Simulation summary

| Formula | Symmetry | Theory | Result |
|---|---|---|---|
| GaAlBi2 | R3m | r2SCAN+rVV10 | sunlight absorbed by an opaque piece 56 %; daylight through a 10 nm film 33 %; width of hyperbolic range 0.00 eV; mean interband ε2 from 800 to 2500 nm 9.8 |
| PbSnSe2 | P4/mmm, #123 | r2SCAN+rVV10 | sunlight absorbed by an opaque piece 47 %; daylight through a 10 nm film 12 %; width of hyperbolic range 0.00 eV; mean interband ε2 from 800 to 2500 nm 11 |
| AuRhSe4 | C2/m, #12 | r2SCAN | sunlight absorbed by an opaque piece 45 %; daylight through a 10 nm film 19 %; width of hyperbolic range 0.00 eV; mean interband ε2 from 800 to 2500 nm 27 |
| tetragonal platinum(II) oxide | - | r2SCAN | sunlight absorbed by an opaque piece 66 %; daylight through a 10 nm film 49 %; width of hyperbolic range 0.00 eV; mean interband ε2 from 800 to 2500 nm 3.2 |
| La4Pb3 | I-43d, #220 | r2SCAN | sunlight absorbed by an opaque piece 52 %; daylight through a 10 nm film 29 %; mean interband ε2 from 800 to 2500 nm 26 |
| KUS2 | R-3m, #166 | r2SCAN+rVV10 | sunlight absorbed by an opaque piece 79 %; daylight through a 10 nm film 91 %; width of hyperbolic range 0.00 eV; mean interband ε2 from 800 to 2500 nm 5.9 |
| CaHfSe3 | P6_3/mmc, #194 | r2SCAN+rVV10 | sunlight absorbed by an opaque piece 69 %; daylight through a 10 nm film 51 %; width of hyperbolic range 0.00 eV; mean interband ε2 from 800 to 2500 nm 6.3 |
| Pb6S5 | C2/m, #12 | r2SCAN+rVV10 | sunlight absorbed by an opaque piece 56 %; daylight through a 10 nm film 33 %; width of hyperbolic range 0.00 eV; mean interband ε2 from 800 to 2500 nm 22 |